Within GGA-PBEsol, Ta<sub>2</sub>VC<sub>3</sub> (space group Immm) is found to have a conventional cell volume (12 atoms) of 124.2 Å³. Within r²SCAN, BaSr2Cu (space group Pnna) is found to have a unit-cell volume (Z = 4) of 765.0 Å³. VW<sub>2</sub>Si<sub>6</sub> (space group Immm) was studied in GGA-PBEsol, where its unit-cell volume (Z = 2) equals 236.8 Å³. Within OFR2, Li<sub>2</sub>SrGeS<sub>4</sub> (space group I-42m) is found to have a cell volume (Z = 2) of 326.9 Å³. YGaAl2N4 (space group P3m1) was studied in r²SCAN, where its volume of the conventional unit cell equals 99.26 Å³ and its number of atoms in the cell equals 8. ScBiO4 (space group Cmmm) was studied in r²SCAN, where its unit cell volume equals 155.7 Å³, its number of atoms in the cell equals 12 and its volume per atom equals 12.98 Å³. Sc<sub>6</sub>B<sub>2</sub>InSn (space group Fm-3m) was studied in PET-OMAD-S (machine-learned potential), where its cell volume V equals 786.5 Å³ and its number of formula units Z equals 4. Hf<sub>2</sub>ZrFe<sub>9</sub> (space group R-3m) was studied in r²SCAN, where its unit-cell volume (hexagonal axes) equals 505.4 Å³ and its number of atoms in the cell equals 36. Within r2SCAN+rVV10, fcc Ar (space group Fm-3m) is found to have a volume of the conventional unit cell of 134.9 Å³, a number of atoms in the cell of 4 and a volume per atom of 33.73 Å³. Within GGA-PBEsol, Y3Si (space group Pnma) is found to have a unit cell volume of 426.8 Å³, a number of formula units Z of 4 and a volume per atom of 26.68 Å³. TiSCl (space group Pmmn) was studied in HSE06+D3, where its cell volume (6 atoms) equals 120.0 Å³. Within r²SCAN, LaAuGa (space group Pnma) is found to have a volume of the conventional unit cell of 279.8 Å³ and a number of formula units Z of 4. Fe<sub>5</sub>Co<sub>4</sub>Ge (space group C2/m) was studied in r²SCAN, where its conventional cell volume (Z = 2) equals 231.1 Å³. Nb<sub>19</sub>Ge<sub>5</sub> (space group P-3) was studied in r²SCAN, where its unit cell volume (24 atoms) equals 413.0 Å³ and its volume per atom equals 17.21 Å³. Within PET-OMAD-S+D3(BJ) (machine-learned potential), Ga2SeS (space group P-6m2) is found to have a unit cell volume of 172.6 Å³ and a number of atoms in the cell of 8. Na<sub>4</sub>SnO<sub>3</sub> (space group P-1) was studied in GGA-PBE, where its volume of the conventional unit cell (Z = 2) equals 288.3 Å³. Y<sub>4</sub>ScSi<sub>3</sub> (space group P-31m) was studied in r²SCAN, where its volume of the unit cell (Z = 2) equals 377.6 Å³. RuAl (space group P4mm) was studied in GGA-PBEsol, where its volume of the conventional unit cell (Z = 4) equals 107.2 Å³. CuNiSb (space group P4/nmm) was studied in PET-OMat-S (machine-learned potential), where its volume of the unit cell equals 93.51 Å³ and its number of atoms in the cell equals 6. Within r²SCAN, NaInSe2 (space group I-42d) is found to have a volume of the unit cell of 485.3 Å³ and a number of atoms in the cell of 16. CuBe<sub>31</sub>O<sub>32</sub> (space group Fmm2) was studied in r²SCAN, where its volume of the unit cell equals 1856 Å³ and its number of atoms in the cell equals 256. NbFeRhZn (space group F-43m) was studied in r²SCAN, where its volume of the unit cell (16 atoms) equals 225.1 Å³ and its volume per atom equals 14.07 Å³. Co6PtGe4 (space group P3m1) was studied in PET-OMat-S (machine-learned potential), where its conventional cell volume (Z = 1) equals 146.3 Å³. Within DFT-LDA, monoclinic HfO<sub>2</sub> is found to have a unit cell volume (12 atoms) of 132.1 Å³ and a volume per atom of 11.01 Å³.